Task: estimate the HSE06 result for Na2YCuF8 (P-1).
Answer: calculated smallest direct band-gap energy E_g,dir 3.66 eV and calculated band gap including spin-orbit coupling 3.65 eV

Task: estimate the r²SCAN with HSE06 band edges result for a vacancy on the strontium sublattice (VSr) in matlockite-type SrClF (in the growth limit that most favours this defect).
Answer: formation energy at the VBM for charge state +2 3.31 eV, formation energy at the VBM for charge state +1 3.97 eV, formation energy at the VBM for charge state 0 4.75 eV, formation energy at the VBM for charge state -1 6.61 eV and formation energy at the VBM for charge state -2 8.03 eV